DFT results

[HSE] Na2LiAg3C6 [R32]: refractive index at 193 nm = 1.739, extinction coefficient at 193 nm = 0.797
[r²SCAN] K2CuAuCl6 [I4/mmm]: refractive index at 193 nm = 1.662, extinction coefficient at 193 nm = 0.223